Simulation summary

Calculations on B₄Be₄Nb₃Ta [P6̄m2, No. 187] (plane: (0 0 1), along: 1 0 0) with DFT-r2SCAN yield an ideal shear strength on the (001) plane along the a axis of 48.7 GPa and a shear strain at peak stress of 30 %.